Simulation summary

r2SCAN meta-GGA gives TaVMo (Imma, #74) a density of electronic states g(E) within roughly 0.4 eV on either side of the Fermi level of 0.503 states/eV per atom and an energy of mixing ΔE_mix (reference states: TaV2 and TaMo2, both in space group Fd-3m) of -110.7 meV/atom.